DFT results

## KPrO2 (R-3m, rhombohedral), at T = 600 K
r²SCAN results
frequency at 50% cumulative lattice thermal conductivity for 100 nm grains: 89 cm⁻¹
frequency at 90% cumulative lattice thermal conductivity for 100 nm grains: 244 cm⁻¹

## Cu2GeS3 (copper germanium sulphide) (Imm2, orthorhombic)
r2SCAN with HSE06 band edges results
p-type limit of E_F − E_V: -0.58 eV
n-type Fermi-level limit below the conduction band edge: -0.11 eV

## YCoSn (Pnma, orthorhombic)
r2SCAN+DMFT at 600 K with a fixed double counting results
light transmittance τ_v (metal film, thickness 10 nm, DMFT): 32 %
theoretical paramagnetic-state gap in the dynamical mean-field theory calculation of optical properties: 0.0 eV
conductivity spectral weight from 0 to 0.5 eV in DMFT, normalised to its band-theory value: 99 %
α(5000 nm) from DMFT: 19.3 per μm
R(5000 nm) from DMFT: 77 %
flat-surface solar absorptivity calculated by DMFT: 51.5 %

## AgCuCdSiS4 (I-4), Li on Cd's site, in the growth that favours it most
r2SCAN with HSE06 band edges results
formation energy with the Fermi level at midgap: 0.04 eV